At the r2SCAN level, Y2O2Te (Fddd) (remark: without LO-TO splitting) shows a highest Γ-point phonon frequency of 524 cm-1.
At the PBEsol level, Ta4Ge3Sn (R3m) shows an electronic density of states near the Fermi level (within about 0.2 eV) of 0.690 states/eV per atom.
At the r2SCAN level, HfTiIr6 (P4/mmm) shows a real relative permittivity (n² − k²) at 633 nm of 14 and an optical dielectric constant (imaginary part, 633 nm) of 22.
According to r2SCAN, MnNiP (P-62m) has a normalized volume derivative of the magnetic moment, (V/M)(dM/dV) of 1.08 and a hydrostatic bulk modulus of 141 GPa.
At the r2SCAN+rVV10 level, amorphous 49.3La2O3–50.7BaO (mol%) (remark: a learned potential made the glass) shows a cv (harmonic, 500 K) of 0.347 J/g·K and a cv (harmonic, 600 K) of 0.352 J/g·K.
At the r2SCAN level, Nb14FePt (P4/mmm) shows a density of states at the Fermi energy of 0.74 per eV per atom.
According to r2SCAN with HSE06 band edges, interstitial N in Zr2ON2 (P1) (remark: further charges may be stable) has a full width at half maximum of the emission band at room temperature for hole capture at charge 0 of 0.56 eV.
According to r2SCAN, the (001) surface of CuGa3P2Se2 (P-4m2) has a valence band maximum below the vacuum level of 5.92 eV.
According to r2SCAN, Y2HfRh2 (P4/mbm) has a principal component of the electric field gradient at the rhodium site of -8.13 ×10²¹ V/m² and a (Vxx − Vyy)/Vzz at the Rh site of 0.59.
According to r2SCAN+rVV10, LaIBrF (R3m) has a principal component of the electric field gradient at the fluorine site of -5.19 ×10²¹ V/m² and a (Vxx − Vyy)/Vzz at the F site of 0.00.
At the r2SCAN+U level, MnAuO3 (P21/m) (at 300 K) shows a median speed of the phonons responsible for heat conduction along the hardest heat-flow direction of 1.8 km s⁻¹ and a median phonon scattering time for heat-carrying modes in the direction of poorest heat conduction of 46 ps.
According to DD-RSH-CAM, K2RbBiF6 (R3) (+3% biaxial strain in the (11-20) plane, other dimensions held) has a calculated VBM–CBM gap of 9.47 eV.
At the r2SCAN+rVV10 level, Sr2MgBiP (Cmc21) shows a mean Bader effective charge QB of Sr of 1.39 e, a mean Bader effective charge QB of Mg of 1.52 e, a mean Bader effective charge QB of Bi of -2.11 e and a mean Bader effective charge QB of P of -2.19 e.
According to r2SCAN, the (021) surface of TlFe2Se2 (Cmcm) (ending in half a plane of Fe over Se) has a local magnetic moment of the topmost Fe atoms of 3.02 μ_B.
According to r2SCAN with spin–orbit coupling, CrMn2InN (P4/mmm) has a m_orb(N) for M ∥ c of -0.003 μ_B and an orbital moment per N atom (M ∥ a) of -0.001 μ_B.
At the r2SCAN+rVV10 level, K3Ce3US8 (R-3m) shows a calculated smallest valence-to-conduction band separation at the same k-point of 0.31 eV and a bandgap calculated with spin–orbit coupling (SOC) of 0.31 eV.
At the r2SCAN level, MgIrPtIn (F-43m) shows a lightness in the CIE L*a*b* color space of 78, a CIE 1976 a* coordinate of 2, a b* (CIELAB color) of 8 and a C*ab of 8.
At the r2SCAN level, YGaTeO6 (P-31c) shows a maximum phonon frequency of 752 cm-1, a highest long-wavelength LO phonon frequency ωLO of 752 cm-1, an average phonon frequency of 388 cm-1, a θD (from mean phonon frequency) of 745 K, a maximum phonon gap of 9 cm-1 and a zero-point vibrational energy (ZPVE) of 72.2 meV/atom.
At the r2SCAN+rVV10 level, Ba4Bi2O (I4mm) shows a bulk elastic modulus of 34 GPa.
According to r2SCAN+rVV10, LaRuGeO (P4/nmm) has a free-carrier plasma energy without interband screening of 2.93 eV, a smallest principal value of unscreened ħω_p of 0.48 eV, a first (lowest) plasmon energy of 14.04 eV, an αs (opaque sample) of 63 %, a visible light transmittance of a 10 nm film of 45 % and an energy width ΔE of the hyperbolic window of 0.11 eV.
According to r2SCAN with spin–orbit coupling, p-type conduction in Rb2Sr(SeO4)2 (R-3m) (remark: The holes are so heavy that they may hop rather than move in bands, which the calculation assumes) has a peak τ-scaled power factor σS²/τ at room temperature of 12 ×10¹⁰ W/(m K² s), a peak τ-scaled power factor σS²/τ at 600 K of 15 ×10¹⁰ W/(m K² s) and a peak τ-scaled power factor σS²/τ at 900 K of 15 ×10¹⁰ W/(m K² s).
According to r2SCAN with spin–orbit coupling, BaAgScSe2S (Cmcm) has a 600 K conductivity-to-relaxation-time ratio (undoped) of 2e-05 ×10¹⁸ per Ω m s and a 900 K conductivity-to-relaxation-time ratio (undoped) of 0.0023 ×10¹⁸ per Ω m s.
According to r2SCAN, α-quartz GeO2 (P3121) (+0.8% uniaxial strain along [1-100]) has a strain energy Es of 0.137 meV/atom and a uniaxial normal stress (compression negative) of 0.404 GPa.
At the PBEsol level, Sc3Pt2Al (Immm) (-2% biaxial strain in the (001) plane) shows an electronic density of states near the Fermi level (within about 0.2 eV) of 0.636 states/eV per atom, a strain energy Es of 8.089 meV/atom and a ⟨σ∥⟩ (tension positive) of -3.714 GPa.
According to r2SCAN with HSE06 band edges, fluorine on the oxygen site (F_O) in BaTa2O6 (P-31m) has a number of unpaired electrons per defect of charge +1 of 0.00, a number of unpaired electrons per defect of charge 0 of 1 and a number of unpaired electrons per defect of charge -1 of 0.00.
According to r2SCAN, Pd15Zn4Bi (P4/mmm) has an imaginary part of the dielectric constant due to interband transitions at 3 eV of 11 and an imaginary part of the dielectric constant due to interband transitions at 5 eV of 5.4.
At the LDA level, SrMgAu5 (I-4m2) shows an electronic density of states near the Fermi level (within about 0.2 eV) of 0.373 states/eV per atom.
According to r2SCAN, Sc2Ru2Al (Immm) has a dNN(Ru–Ru) of 2.50 Å, a dNN(Ru–Al) of 2.54 Å and a dNN(Sc–Ru) of 2.74 Å.
At the r2SCAN level, Cs2TiF7 (C2/c) shows a DOS effective mass md* of the conduction band of 7.5 m_0, a conduction-band effective DOS at room temperature of 5.2e+20 cm^-3, a separation between the lowest conduction band and the next one of the same spin of 0.00 eV, a separation between the spin-up and spin-down conduction band minima of 3.92 eV, a hole effective mass mp* of 14 m_0 and a density of states effective mass of holes of 13 m_0.
At the r2SCAN level, Ca2AgAu (Pmc21) shows a mean Ca Bader volume of 15.4 Å3, a mean Ag Bader volume of 34.6 Å3 and a mean Au Bader volume of 37.8 Å3.
At the r2SCAN level, NdRuSi (P4/nmm) shows an imaginary part of the dielectric constant due to interband transitions at 0.5 eV of 50, an imaginary part of the dielectric constant due to interband transitions at 0.75 eV of 22, an imaginary part of the dielectric constant due to interband transitions at 1 eV of 19, an imaginary part of the dielectric constant due to interband transitions at 1.25 eV of 18, an imaginary part of the dielectric constant due to interband transitions at 1.5 eV of 14 and an imaginary part of the dielectric constant due to interband transitions at 2 eV of 14.
At the r2SCAN level, HfMnRhGe (F-43m) shows a C44 of 91.23 GPa, a polycrystalline Poisson's ratio ν (Hill average) of 0.300, an isotropic aggregate VP of 5.322 km s⁻¹, a vt (polycrystal) of 2.845 km s⁻¹ and a ΘD (elastic) of 388.8 K.